IrO7Pr3 in Cmcm, no. 63 | r²SCAN | crystal density 7.70 g/cm^3